We ran r2SCAN meta-GGA on Ta$_{2}$PtSn$_{3}$ (space group P2/m) and found that its total magnetic moment per formula unit is 0.00 μB.

We ran r2SCAN+rVV10 on ZnSc$_{2}$Te$_{4}$ spinel and found that its total magnetic moment per formula unit is 0.00 μB.

When ScMo$_{2}$B$_{4}$ (space group Immm) is calculated with r2SCAN meta-GGA, the total magnetic moment per formula unit is 0.00 μB.

We ran r2SCAN0 on davemaoite (CaSiO$_{3}$) (space group Pm-3m) and found that its total magnetic moment per formula unit is 0.00 μB.

When LuOs$_{2}$ (space group Fd-3m) is calculated with DFT (PBE), the total magnetic moment per formula unit is 0.00 μB.

When ThFe$_{2}$H$_{2}$ (space group P6/mmm) is calculated with optB86b-vdW (remark: another spin order may be lower), the total magnetic moment per formula unit is 3.88 μB.

When Tl3BaInTe3 (space group Fmm2) is calculated with r2SCAN+rVV10, the total magnetic moment per formula unit is 0.00 μB.

When LiMnP (space group P4/nmm) is calculated with r2SCAN+rVV10, the total magnetic moment per formula unit is 4.00 μB.